Calculated properties

[r²SCAN] TlC2O2 [C2/m, no. 12] (remark: without LO-TO splitting): top zone-centre optical mode = 1790 cm⁻¹